Calculated properties

| formula | symmetry | method | ħω_p [eV] | Fermi-surface rms average of vF [×10⁵ m/s] | ρ0λ product [×10⁻¹⁶ Ω m²] | lowest plasma frequency ωp [eV] | maximum plasma energy ħω_p [eV] | ρ0λ along the best axis [×10⁻¹⁶ Ω m²] |
|---|---|---|---|---|---|---|---|---|
| CMn₃Si | Cmcm | DFT (r2SCAN) | 3.22 | 3.48 | 18.1 | 2.37 | 3.77 | 13.2 |
| Y₂Ni₃Ge₂ (yttrium nickel germanide) | C2/m | DFT (r2SCAN) | 3.45 | 3.80 | 16.7 | 2.22 | 4.68 | 9.56 |
| Hf2ZrNi3PdAs4 | Pm | DFT (r2SCAN) | 0.98 | 2.17 | 118 | 0.70 | 1.17 | 78.3 |
| Ca4Hg3Sb | I4/mmm | DFT (r2SCAN) | 3.71 | 6.73 | 27.2 | 3.66 | 3.82 | 25.6 |
| MgTa₄Se₈ (magnesium tantalum selenide) | P6₃/mmc | DFT (r2SCAN) | 1.24 | 2.36 | 84.2 | 1.19 | 1.35 | 82.4 |
| intermetallic Pd₄Ag₃Bi₂ | P3̄m1 | DFT (r2SCAN) | 5.27 | 7.73 | 14.1 | 4.23 | 5.72 | 11.9 |
| V5Mo4Mn | P4/mmm | DFT (r2SCAN) | 5.59 | 5.29 | 8.96 | 4.15 | 6.18 | 7.37 |
| NiPd₃Te₈ (nickel palladium telluride) | C2/m | r²SCAN+rVV10 | 4.74 | 6.64 | 16.1 | 4.45 | 5.00 | 15.1 |